Simulation summary

In2ScSr in P4/mmm by r²SCAN -> heat of formation -0.36 eV atom⁻¹
IrPtCuGa in F-43m by r²SCAN -> heat of formation -0.33 eV atom⁻¹
BaS2O7 in P-1 by r²SCAN -> heat of formation -1.93 eV atom⁻¹
K3Nb3O6(BO3)2 in P-62m by r²SCAN -> heat of formation -2.75 eV atom⁻¹
Sn2Au7Ag3 in P2/m by r²SCAN -> heat of formation -0.01 eV atom⁻¹
Pt2Sn2S7Te in Cm by PBEsol -> heat of formation -0.43 eV atom⁻¹
cubic K3Sb by r²SCAN+rVV10 -> heat of formation -0.55 eV atom⁻¹; vs experiment: K3Sb (phase not stated): formation enthalpy = -188.4 kJ/mol
Zn3AuPd2 in P4/mmm by LDA -> heat of formation -0.45 eV atom⁻¹
Ni4Pt3Fe4Mn in Pmmm by optB86b-vdW (remark: doubtful: it includes the strain energy of another functional's geometry) -> heat of formation -0.13 eV atom⁻¹
SnNiTe4 in P2/m by r²SCAN+rVV10 -> heat of formation -0.15 eV atom⁻¹
Rh3Ca3Si2 in Pnma by r²SCAN -> heat of formation -0.81 eV atom⁻¹
CaCuNpSe3 in Cmcm by r²SCAN -> heat of formation -1.61 eV atom⁻¹